DFT results

With r²SCAN+rVV10, we obtain for C16H12Cl2CoN8 [#2] a main component Vzz of the EFG tensor at Co of 11.2 ×10²¹ V/m², a (Vxx − Vyy)/Vzz at the Co site of 0.24, a magnitude of the Co quadrupole coupling constant of 113 MHz, a highest NQR transition frequency for Co of 24.2 MHz, a main component Vzz of the EFG tensor at Cl of 36.0 ×10²¹ V/m² and a (Vxx − Vyy)/Vzz at the Cl site of 0.04.